Simulation summary

formula; space group; system; functional; defect formation energy without geometry optimisation [eV]; ΔM_tot [μ_B]
hexagonal InGaO3; #194; neutral missing Ga atom, Ga-rich; r2SCAN; 10.36; 1